compound & space group & method & remark & ΔH$_f$ [eV per atom] \\
\hline
Cr1 Ga2 & #123 & DFT-r2SCAN & - & -0.08 \\
Ag1 Pt1 Ru6 & #123 & DFT-PBEsol & - & 0.33 \\
Be1 C5 Y1 & #38 & DFT-r2SCAN & - & 0.02 \\
AlSn3C3N & Pm & LAK & doubtful: it includes the strain energy of another functional's geometry & 0.35 \\